First-principles data

formula	symmetry	method	remark	result
FePt4Ni4	I4/mmm	r2SCAN meta-GGA	-	net magnetic moment per formula unit 7.90 μB
Fe2Pd8Pt	C2/m	AM05	-	magnetic moment per formula unit 9.14 μB
Ti4Co3Ir	R-3m	r2SCAN meta-GGA	-	magnetic moment 3.57 μB per formula unit
SrRuIrO6	P312	PBEsol+SOC	other calculations of this phase find no net moment	magnetic moment per formula unit 0.96 μB
Pd2TlPb3	Fmm2	r2SCAN meta-GGA	-	magnetic moment per formula unit 0.00 μB
TlBiFe2O5	P4/mmm	r²SCAN+U	-	net moment per formula unit 0.00 μB
SrCaSeS	P4mm	r2SCAN meta-GGA	-	magnetic moment per formula unit 0.00 μB
Cs2KLuCl6	Fm-3m	r²SCAN+rVV10	-	total magnetic moment 0.00 μB/formula unit
Sr3NiO5	P-1	r²SCAN+U	the magnetic order is undecided	total magnetic moment 0.50 μB/formula unit
V4MnFe2	I4/mmm	r2SCAN meta-GGA	-	net moment 2.78 μB per formula unit
CoC4N2H4Cl2	Cmmm	rev-vdW-DF2	other calculations of this phase find no net moment	net magnetic moment 1.00 μB per formula unit
In4AsTe3	Pm-3m	r2SCAN meta-GGA	-	magnetic moment 0.00 μB per formula unit